crystal & symmetry & case & method & result \\
\hline
V2RhPd & P4/mmm & - & r²SCAN & largest magnetic moment from the spin density integrated over an atomic sphere 0.97 Bohr magnetons \\
monoclinic Li2C2O4 & P2_1/c, monoclinic & - & r²SCAN & averaged Li self-IFC 59 N/m; averaged C self-IFC 893 N/m; averaged O self-IFC 430 N/m \\
triclinic InSnSe3 & P-1, triclinic & - & r²SCAN+rVV10 & In 5s partial density of states at the Fermi level per eV per In atom 0.047; In 5p partial density of states at the Fermi level per eV per In atom 0.059; Sn 5s partial density of states at the Fermi level per eV per Sn atom 0.29; Sn 5p partial density of states at the Fermi level per eV per Sn atom 0.095; Se 4p partial density of states at the Fermi level per eV per Se atom 0.22 \\
trigonal Ge2Te3 & P-31m, trigonal & 2D sheet, 1 layer & r²SCAN+rVV10 & cleaving energy 0.35 J m-2 \\